Computed values

We ran DFT-PBEsol on Mn2IrCo2CuAl2 [Fmm2] and found that its net spin moment is 1.02 μ_B/atom. When MgAl2Te2Se2 [R-3m] is calculated with HSE06+D3, the net spin moment is 0.00 μ_B/atom. When Mg2P2O6·10H2O [Cm] is calculated with r2SCAN+rVV10, the net spin moment is 0.00 μ_B/atom. We ran DFT-r2SCAN on Cu3Nb2O8 [P-1] and found that its net spin moment is 0.00 μ_B/atom. When Ti3C2Bi [P63/mmc] is calculated with DFT-r2SCAN, the net spin moment is 0.00 μ_B/atom. We ran DFT-PBEsol on LaNiO2 [P4/mmm] (+0.8% uniaxial strain along [001]) and found that its net spin moment is 0.04 μ_B/atom. When PbBi3O7 [C2221] is calculated with DFT-r2SCAN, the net spin moment is 0.00 μ_B/atom. We ran DFT-HSE06 on URh2Si2 [I4/mmm] (ε_biax = +1.2% in the (110) plane) and found that its net spin moment is 0.00 μ_B/atom. We ran DFT-r2SCAN on Fe2Pd6Au [Fmmm] (AFM stacking of FM (010) layers) and found that its net spin moment is 0.00 μ_B/atom. We ran r2SCAN+rVV10 on CsSc2AsSe2 [P63/mmc] and found that its net spin moment is 0.00 μ_B/atom. We ran DFT-r2SCAN on ZrTiCo2 [P4/mmm] and found that its net spin moment is 0.48 μ_B/atom. We ran r2SCAN+rVV10 on As8Te3 [R-3m] and found that its net spin moment is 0.00 μ_B/atom. We ran DFT-r2SCAN on CaGe3O4 [P-62c] and found that its net spin moment is 0.00 μ_B/atom. We ran r2SCAN+rVV10 on Rb2LiU2S6 [C2/m] and found that its net spin moment is 0.27 μ_B/atom. When NaNi3Te2O12 [P-3] is calculated with DFT-r2SCAN (remark: the magnetic order is undecided), the net spin moment is 0.17 μ_B/atom. When AgCu2F4 [C2/c] is calculated with DFT-r2SCAN, the net spin moment is 0.14 μ_B/atom. When La2IrPd3As4 [P-4m2] is calculated with DFT-r2SCAN, the net spin moment is 0.03 μ_B/atom. We ran r2SCAN+rVV10 on TlHfSe2 [R-3m] and found that its net spin moment is 0.00 μ_B/atom. When MgCdCo2Ni2In2 [P-4m2] (at 4 GPa) is calculated with DFT-PBEsol, the net spin moment is 0.10 μ_B/atom. When K2NiPbO4 [P2/m] (AFM stacking of FM (010) layers) is calculated with DFT-r2SCAN, the net spin moment is 0.00 μ_B/atom. We ran r2SCAN+rVV10 on KNa2PuCl6 [R3] and found that its net spin moment is 0.50 μ_B/atom. We ran DFT-r2SCAN on FeCoPd3 [P21/m] and found that its net spin moment is 1.24 μ_B/atom. When Gd3GaO6 [Cmc21] is calculated with r2SCAN+rVV10 (remark: the magnetic order is undecided), the net spin moment is 0.00 μ_B/atom. When TcSi2 [I4/mmm] is calculated with DFT-r2SCAN, the net spin moment is 0.00 μ_B/atom.